Computed values

When the (010) surface of CdZnSeTe (Cc) (4.3 Å film) is calculated with HISS, the calculated direct band gap is 3.341 eV. When CaPbMo2O8 (P-3m1) is calculated with DFT (r2SCAN), the mn* parallel to the (001) plane is 1.2 m₀ and the electron effective mass me* along the c direction is 16 m₀. When p-type carriers in ZnIn₂GeN₄ (I4̄2m, No. 121) is calculated with r2SCAN+SOC (remark: The undoped crystal's own electrons and holes change the coefficient by 10 μV/K or more up to 10¹⁹ per cm³ at 900 K, and the second set's often at heavier doping and lower temperature too. Those values hang on the gap, and on giving electrons and holes the same relaxation time. r2SCAN usually makes a gap too narrow. HSE06 gives these bands a gap of 1.54 eV), the maximum power factor divided by relaxation time at 300 K is 27 ×10¹⁰ W/(m K² s), the maximum power factor divided by relaxation time at 600 K is 65 ×10¹⁰ W/(m K² s) and the maximum power factor divided by relaxation time at 900 K is 90 ×10¹⁰ W/(m K² s). We ran DFT (r2SCAN) on Li₂BiSbSe₄ (P2/m, No. 10) and found that its electron effective mass along b is 0.16 m₀, its electron effective mass me* along the c direction is 0.17 m₀ and its electron effective mass m* parallel to the reciprocal axis a* is 0.89 m₀.